Calculated properties

[r2SCAN] Cu2Pr2O5 (space group Pbam, No. 55): K0 = 140 GPa
[isotropic Eliashberg theory in r2SCAN] TiV5C6 (space group C2/m): isotropic Eliashberg Tc = 14.7 K
[r2SCAN+rVV10] C6H18Cl4CoN2 (space group P-1, No. 2): Co-site Vzz = 1.21 ×10²¹ V/m², EFG asymmetry parameter η at the Co site = 0.61, absolute value of the nuclear quadrupole coupling constant of cobalt = 12.3 MHz, highest pure quadrupole resonance frequency of cobalt = 2.54 MHz
[r2SCAN] CdZnSe2 (space group P-4m2): ordinary refractive index = 2.546, refractive index nc (E ∥ c) = 2.555
[r2SCAN+rVV10] C24H16Cu4N30 (space group P-1, No. 2): effective mass mn* for electrons 8° away from [10−1] = 14 m₀
[SevenNet-0+D3(BJ) (machine-learned potential)] Al2Li2Se3Te (space group C2, No. 5): lowest optical phonon frequency at Γ (imaginary shown as negative) = 57.57 1/cm
[PET-OMAD-S (machine-learned potential)] VTiSi2 (space group P2/m, No. 10): mean atomic volume = 13.4 Å³ per atom
[r2SCAN+rVV10 with HSE06 band edges] P-3m1 SnSe2(0001) on R-3 CrCl3(0001): band offset VBM(film) − VBM(substrate) = 1.83 eV, band offset CBM(film) − CBM(substrate) = -0.812 eV
[r2SCAN] Zn2AgZr2 (space group P4/mbm, No. 127): Zn-site Vzz = -2.64 ×10²¹ V/m², EFG asymmetry parameter η at the Zn site = 0.72, absolute value of the nuclear quadrupole coupling constant of zinc = 7.79 MHz, highest pure quadrupole resonance frequency of zinc = 2.16 MHz
[HSE06] Na7GdBe8GaO32As7 (space group C2, No. 5): calculated VBM–CBM gap = 5.22 eV
[r2SCAN] LaAu4Cd2 (space group I4/mmm): unscreened intraband plasma energy = 4.97 eV, lowest of the three principal unscreened plasma energies = 4.85 eV, lowest plasmon frequency = 10.44 eV, localised surface plasmon Q factor (−ε1/ε2) for 633 nm light = 0.24, solar energy absorption of an opaque layer = 37 %, visible light transmission (VLT) through a 10 nm film = 22 %
[r2SCAN] Cu3Pt (space group Pmm2, No. 25), uniaxial [010] strain of -3%: reflectance at 589 nm = 64.19 %, index of refraction at 589 nm = 2.401, optical extinction coefficient at a wavelength of 589 nm = 3.905, index of refraction at 193 nm = 1.350, optical extinction coefficient at a wavelength of 193 nm = 1.694